Computed values

| crystal | symmetry | method | mean spins within spheres (Co) [μB] |
|---|---|---|---|
| Ti2CoCu | No. 225 | DFT (r2SCAN) | 1.56 |